Crystal; Space group; System; Method; Remark; Result
La3Ba(110) slab; P4/mmm, No. 123; d_slab = 13.1 Å; DFT-r2SCAN; -; "mean distance to the nearest neighbour 3.623 Å; distance between the film's outermost nuclei 12.09 Å; shortest distance between two atoms 3.408 Å"
CoY2Ge2; C2/m, No. 12; -; DFT-r2SCAN; -; mean spins within spheres (Co) 1.21 μB
Zn2ZrHf; P4/mmm, No. 123; -; DFT-r2SCAN; -; volume 18.0 Å³ per atom
Cu2MgSnTe4; I-4; (103) surface, ending in Te over Cu and, on the other side, ending in Cu over Te and Mg; r2SCAN+rVV10; -; "mean surface energy 0.60 J/m²; mean tensile surface stress averaged over directions 0.7 N/m"
VTa2Ba3O9; P-3m1, No. 164; at 600 kelvin; r2SCAN+U; -; "median free path (heat carriers) 17 nm; median speed (heat carriers) 2.8 km/s; median lifetime (heat carriers) 5.6 ps"
AuCa2Sr; P4mm, No. 99; -; DFT-PBEsol; -; "lowest optical phonon at the zone centre (negative if imaginary) 70.30 cm⁻¹; resistivity from phonons at 300 K (in the basal plane) 17.18 μΩ cm; resistivity from phonons at 300 K (along c) 15.91 μΩ cm; electron-phonon coupling constant λ 0.182; electrons' mean free path at 300 K 13.04 nm"
Cd4Te3Se; R3m, No. 160; -; r2SCAN with spin–orbit coupling; The undoped crystal's own electrons and holes change the coefficient by 10 μV/K or more up to 10¹⁹ per cm³ at 900 K, and the second set's often at heavier doping and lower temperature too. Those values hang on the gap, and on giving electrons and holes the same relaxation time. r2SCAN usually makes a gap too narrow. HSE06 gives these bands a gap of 0.91 eV; "undoped conductivity over relaxation time (300 K) 1.6e-05 ×10¹⁸ per Ω m s; undoped conductivity over relaxation time (600 K) 0.010 ×10¹⁸ per Ω m s; undoped conductivity over relaxation time (900 K) 0.11 ×10¹⁸ per Ω m s"
Ag2BaSiSeS3; P1, No. 1; -; r2SCAN with spin–orbit coupling; -; "undoped Seebeck coefficient (600 K) -268 μV/K; undoped Seebeck coefficient (900 K) -174 μV/K"
ZrFeCoP2; I-4m2; -; DFT-r2SCAN; -; "nearest neighbours (Co–P) 2.19 Å; nearest neighbours (Fe–P) 2.19 Å; nearest neighbours (Zr–P) 2.89 Å"
HgLu2S4; Fd-3m, No. 227; -; DFT-r2SCAN; -; "calculated least direct gap 0.63 eV; calculated band gap with spin-orbit coupling 0.60 eV"
Au3Pr3Sb4; I-43d, No. 220; -; r2SCAN+rVV10; -; "nearest neighbours (Au–Sb) 2.83 Å; nearest neighbours (Pr–Au) 3.09 Å"
InY2SrO; P4/mmm, No. 123; -; DFT-r2SCAN; -; "daylight through a 10 nm film 28 %; width of hyperbolic range 0.06 eV; mean interband ε2 from 800 to 2500 nm 13"
Au5PtCr2; I4/mmm, No. 139; -; PET-OMat-S (machine-learned potential); -; lowest optical phonon at the zone centre (negative if imaginary) 53.84 cm⁻¹
HgGeS; P3m1, No. 156; -; r2SCAN+rVV10 shifted to the HSE06 gap; -; "refractive index at 589 nm (across c) 3.76; refractive index at 589 nm (along c) 4.18"
Ni2BaSi; Pmmn, No. 59; -; PBEsol+DMFT; -; "largest lasting moment of a d shell in the paramagnet 0.028 μB; largest instantaneous moment of a d shell 0.944 μB; mass enhancement of the quasiparticles 1.178"
VCa4F10; C2/m, No. 12; -; DFT-HSE06; -; calculated least direct gap 3.86 eV
Ca2NiSn2; C2/m; -; DFT-r2SCAN; -; "electrons per atom (filled shells, Ni 3d) 9.0; band centre from the Fermi level (filled shells, Ni 3d) -1.55 eV; electrons per atom (filled shells, Sn 5s) 1.6; band centre from the Fermi level (filled shells, Sn 5s) -7.31 eV; electrons per atom (filled shells, Sn 5p) 3.6; band centre from the Fermi level (filled shells, Sn 5p) -2.12 eV"
a-O63.64La18.18Si18.18; -; interstitial Na, averaged over sites; DFT-HSE06; "this method failed its lab check; a learned potential made the glass; the carrier often lies away from the defect"; "transition level above valence band (+1/0) 5.01 eV; transition level below conduction band (+1/0) 0.82 eV"
Sn2CaN2; R-3m, No. 166; -; PBEsol on HSE06 bands with spin–orbit coupling; -; "electron mobility at 300 K (mean over directions) 34.49 cm²/(V s); electron mobility at 300 K (in the basal plane) 45.86 cm²/(V s); electron mobility at 300 K (along c) 11.75 cm²/(V s); hole mobility at 300 K (mean over directions) 37.49 cm²/(V s); hole mobility at 300 K (in the basal plane) 12.12 cm²/(V s); hole mobility at 300 K (along c) 88.23 cm²/(V s)"
CuAu-ordered AlGaN2; -; P = 8 GPa; DFT-PBEsol; -; hole mass (harmonic mean over directions) 0.546 m_e
Ga2CuS4; P-42m, No. 111; -; DFT-r2SCAN; -; "elastic constant (C11) 76.2 GPa; elastic constant (C12) 57.9 GPa; elastic constant (C13) 38.8 GPa; elastic constant (C33) 79.6 GPa; elastic constant (C44) 33.6 GPa; elastic constant (C66) 47.7 GPa"
ZnSrPoO5; C2/c, No. 15; -; DFT-r2SCAN; -; "mean Bader basin volume (Sr) 17.5 Å³; mean Bader basin volume (Zn) 11.2 Å³; mean Bader basin volume (Po) 11.8 Å³; mean Bader basin volume (O) 15.4 Å³"
Pt8CuCo; Cmmm, No. 65; -; EAM (force field); -; bulk modulus 256 GPa
PtNi2Se6; C2/m, No. 12; -; r2SCAN+rVV10; -; "unscreened plasma energy of free electrons 3.54 eV; least unscreened plasma energy over polarisations 3.38 eV; lowest plasmon 21.37 eV; plasmonic quality −ε1/ε2 at 633 nm 0.02; sunlight absorbed by an opaque piece 42 %; daylight through a 10 nm film 21 %"
TaTlS3; Pnma, No. 62; Ti incorporated on the Ta sublattice, in the growth regime where the defect forms most readily; r2SCAN with HSE06 band edges; -; "formation energy with Fermi level at valence band top (charge +1) 0.00 eV; formation energy with Fermi level at valence band top (charge -1) 0.88 eV"
nickel(II) perrhenate(110) slab; C2/m, No. 12; a half layer of O termination above a half layer of O and Re; r2SCAN+U+rVV10; -; surface energy 0.52 J/m²
Al5Ni2Hf; I4/mmm, No. 139; -; DFT-r2SCAN; -; "shear modulus 94.8 GPa; Young's modulus 230 GPa; Poisson ratio 0.22; density 6.26 g/cm³; hydrostatic bulk modulus 135 GPa; universal anisotropy index 0.10"
Cu2Pd9Rh; P4/mmm, No. 123; -; r2SCAN with spin–orbit coupling; -; spin magnetisation 0.29 T
PdLu; Cmcm, No. 63; -; DFT-PBEsol; without LO-TO splitting; top optical phonon 159 cm⁻¹
kesterite Cu2ZnGeS4; I-4; -; derived from AMSET without the carriers' screening of phonons (r2SCAN's bands fitted to HSE06's, with spin-orbit coupling), and from the phonons' Boltzmann equation (r2SCAN); -; peak figure of merit with holes at 600 K for the lattice scaled from 300 K 0.37
VS3; P21/m, No. 11; -; r2SCAN+rVV10; -; bulk modulus 44 GPa
Ga2Si2O7; P21/c; Mg on Ga's site; DD-RSH-CAM; further charges may be stable; "transition level below conduction band (+1/0) 6.45 eV; transition level above valence band (0/-1) 2.94 eV; transition level below conduction band (0/-1) 5.08 eV"